DFT results

Formula & Space group & Case & Functional & Remark & Result \\
\hline
BaPd4Au8 & I4/mmm & - & r²SCAN & - & elastic shear modulus 29.1 GPa; Young's modulus (Y) 80.8 GPa; transverse contraction ratio 0.39; D_calc 14.6 g cm⁻³; bulk modulus 122 GPa; universal anisotropy index A^U 1.6 \\
potassium lanthanum fluoride & Pnma & - & r²SCAN & - & electric field gradient V_zz at K 1.37 ×10²¹ V/m²; η_Q(K) 0.72; K NQCC (absolute value) 2.00 MHz; K NQR frequency ν_NQR (highest line) 1.08 MHz; electric field gradient V_zz at La -4.48 ×10²¹ V/m²; η_Q(La) 0.54 \\
Y6RhO12 & R-3 & at 300 K & r²SCAN & - & phonon thermal conductivity in the a direction inside one 100 nm grain 2.7 W/(m·K); κ_L along b in a single 100 nm grain 2.7 W/(m·K); κ_L ∥ c (within one 100 nm grain) 3.4 W/(m·K) \\
Fr4CmO4 & C2/m & - & r2SCAN+rVV10 & - & total magnetization 0.00 μB per formula unit \\
Ba2CuO2Br & R-3m & electrons & HSE06+SOC & - & 600 K Seebeck coefficient when doped to 1e+18 carriers per cubic centimeter -689 μV K⁻¹; 600 K Seebeck coefficient when doped to 1e+19 carriers per cubic centimeter -490 μV K⁻¹; 600 K Seebeck coefficient when doped to 1e+20 carriers per cubic centimeter -295 μV K⁻¹; 600 K Seebeck coefficient when doped to 1e+21 carriers per cubic centimeter -118 μV K⁻¹ \\
cubic perovskite BaNbO3 & Pm-3m & j: 0.1, double counting: following, bands: pbesol, kelvin: 600 & PBEsol+DMFT at 600 K with J = 0.1 eV, paramagnetic & - & energy gap from paramagnetic DMFT 0.0 eV; DMFT mass enhancement 1.24; Sommerfeld coefficient γ per formula unit from DMFT 4.5 mJ/(mol K²); largest long-lived local moment along one axis in paramagnetic DMFT 0.15 Bohr magnetons; maximum root-mean-square z component of the instantaneous local moment in DMFT 1.43 Bohr magnetons \\
ThZr2Te & P42/n & - & r²SCAN & - & atomic volume 26.0 Å³/atom \\
NiO & Fm-3m & +1.6% biaxial strain in the (001) plane, other dimensions held & r²SCAN & not the ground state & net magnetization 1.00 μB per atom \\